First-principles data

Q: What does HSE06 give for rhombohedral CdGa₄P₄S (space group #160) (+1.5% isotropic strain within the (101̄0) plane)?
A: The calculated band gap is 2.1 eV.

Task: estimate the r²SCAN+rVV10 result for monoclinic CsPbNbS₄ (space group #11).
Answer: electron effective mass 2.80 m_e

Task: estimate the r2SCAN result for Ba3TiMoO8 (space group R3m).
Answer: electron effective mass 8.10 m_e

Q: What does r2SCAN give for triclinic Cu₂WO₄ (space group #2)?
A: The energy above hull is 54 meV/atom, the cohesive energy is 5.36 eV/atom, the density is 7.10 g/cm³ and the formation energy with spin-orbit coupling is -1.480 eV/atom.

Task: estimate the r2SCAN result for orthorhombic Au₂CaSiS₄ (space group #31).
Answer: lowest optical phonon at the zone centre (negative if imaginary) 22.52 cm⁻¹, mean electronic relative permittivity 5.862 and long-wavelength refractive index (mean over directions) 2.421

Q: What does r²SCAN+rVV10 give for monoclinic LiThBr₅ (space group #15)?
A: The electron mass (along [101]) is 9.0 m_e.

Q: What does HSE06 give for orthorhombic Y₅TiZn₆ (space group #71)?
A: The formation energy is -0.3 eV/atom.

Task: estimate the PBEsol result for Sr2AgAs (space group R-3m) (remark: without LO-TO splitting).
Answer: highest zone-center phonon 150 cm-1

Task: estimate the r²SCAN+SOC result for electrons in PdF4 (space group Fdd2) (remark: The undoped crystal's own electrons and holes change the coefficient by 10 μV/K or more up to 10¹⁹ per cm³ at 900 K, and the second set's often at heavier doping and lower temperature too. Those values hang on the gap, and on giving electrons and holes the same relaxation time. r2SCAN usually makes a gap too narrow. HSE06 gives these bands a gap of 2.97 eV; The electrons are so heavy that they may hop rather than move in bands, which the calculation assumes).
Answer: Seebeck coefficient at 600 K (doping 1e+18 per cm³) -846 μV/K, Seebeck coefficient at 600 K (doping 1e+19 per cm³) -647 μV/K, Seebeck coefficient at 600 K (doping 1e+20 per cm³) -449 μV/K and Seebeck coefficient at 600 K (doping 1e+21 per cm³) -248 μV/K

Task: estimate the r²SCAN+rVV10 result for monoclinic Zn₃In₂Cl₈ (space group #12).
Answer: energy above hull 57 meV/atom, cohesive energy 2.84 eV/atom and density 3.27 g/cm³

Q: What does r2SCAN give for W3Mo3B4 (space group Amm2)?
A: The shear modulus is 189 GPa, the Young's modulus is 477 GPa, the Poisson ratio is 0.26, the density is 12.8 g/cm³, the hydrostatic bulk modulus is 332 GPa and the universal anisotropy index is 0.08.

Q: What does r2SCAN give for tetragonal Y₂Ni₃ZnSn₄ (space group #115)?
A: The colour CIELAB (L*) is 74, the colour CIELAB (a*) is 1, the colour CIELAB (b*) is 2 and the colour CIELAB (C*) is 2.

Q: What does r2SCAN give for cubic Sr₈Ni (space group #225) (remark: metallic, and in good metals electrons carry most of the heat)?
A: The bulk over shear modulus is 1.84, the longitudinal sound speed is 2.83 km/s, the transverse sound speed is 1.59 km/s, the mean sound speed is 1.77 km/s, the Debye temperature is 143 K and the minimum lattice thermal conductivity is 0.25 W/(m K).

Q: What does HSE06 give for a random alloy of ZnSn0.75Si0.25P2 (space group I-42d)?
A: The calculated band gap with spin-orbit coupling is 1.92 eV, the calculated least direct gap is 2.02 eV and the calculated gap bowing is 0.44 eV.

Q: What does r²SCAN+rVV10 give for rhombohedral YInSe₃ (space group #160) (T = 600 K)?
A: The frequency below which heat is carried (50%) is 44 cm-1 and the frequency below which heat is carried (90%) is 74 cm-1.

Q: What does r2SCAN give for monoclinic ZnGa₂O₂ (space group #11)?
A: The formation energy is -1.3 eV/atom.